Calculations on FeIr4 in I4/m with HISS (remark: not the ground state) yield a cell volume per atom of 13.7 A^3/atom.
Calculations on LaPd4In2 in I4/mmm with PET-MAD-S 1.6 (machine-learned potential) yield a minimum optical phonon frequency ω_min at the Γ point (imaginary modes negative) of 60.65 cm-1.
Calculations on Y2MgZrO in P4/mmm with r2SCAN yield a Drude plasma energy ħΩ_p of 3.85 eV, a r.m.s. Fermi speed of 4.50 ×10⁵ m/s, a ρλ of 15.4 ×10⁻¹⁶ Ω m², a min. plasma freq. of 3.83 eV, a maximum Drude plasma frequency of 3.88 eV and a product of resistivity and electron mean free path along the most favourable axis of 15.1 ×10⁻¹⁶ Ω m².
Calculations on KGaSb4 in Pnma with HSE06 yield a theoretical direct band gap of 0.76 eV, a theoretical band gap with SOC of 0.67 eV and a theoretical smallest same-k valence-to-conduction gap with SOC of 0.67 eV.
Calculations on Sc3As2S in Immm with PBEsol yield a cell volume per atom of 18.9 A^3/atom.
Calculations on Ba2GeP2 in P21/c with HSE06 + spin-orbit coupling yield an undoped thermopower S at 600 K with relaxation time inversely proportional to the DOS of -521 uV/K and an undoped thermopower S at 900 K with relaxation time inversely proportional to the DOS of -407 uV/K.
Calculations on CaLaBiTe in R3m with r2SCAN+rVV10 yield a cell volume per atom of 34.6 A^3/atom.
Calculations on montebrasite (LiAl(PO4)(OH)) with r2SCAN yield a single-axis rms displacement u_rms (Li, 0 K) of 0.086 Å, a single-axis rms displacement u_rms (Al, 0 K) of 0.043 Å, a single-axis rms displacement u_rms (H, 0 K) of 0.125 Å, a single-axis rms displacement u_rms (P, 0 K) of 0.037 Å and a single-axis rms displacement u_rms (O, 0 K) of 0.053 Å.